Computed values

At the r²SCAN+rVV10 level, zirconium niobium telluride (ZrNbTe$_{3}$) in C2/m, monoclinic shows an absorption cross section per unit volume of a small sphere in water from 400 to 700 nm of 8.4 μm²/μm³ and an absorption cross section per unit volume of a small sphere in water from 700 to 1350 nm of 3.2 μm²/μm³.